Computed values

| Formula | Space group | Case | Method | Result |
|---|---|---|---|---|
| strontium scandium gallium sulfide Sr2ScGaS5 | No. 36 | Sc-site Mg | r²SCAN with HSE06 band edges | ZPL of the conduction-band-to-defect transition (initial charge state 0) 2.28 eV; reorganization energy for electron capture by the q = 0 defect 0.63 eV; mean phonon energy Eph for capture of an electron by the 0 charge state 24 meV; Huang–Rhys factor S (lower bound, electron capture, q = 0) 26.6; classical barrier for electron capture by multiphonon emission at a center of charge 0 1.09 eV; vertical emission energy for radiative electron capture by the 0 state 1.65 eV |
| Sc3Ni3Ga | Cmcm | - | r²SCAN | free-carrier plasma frequency 3.20 eV; Fermi-surface rms average of vF 3.11 ×10⁵ m/s; product of electrical resistivity ρ and carrier mean free path λ 16.7 ×10⁻¹⁶ Ω m²; ħω_p,min 2.17 eV; largest principal value of ωp 4.55 eV; resistivity × MFP along the best axis 8.92 ×10⁻¹⁶ Ω m² |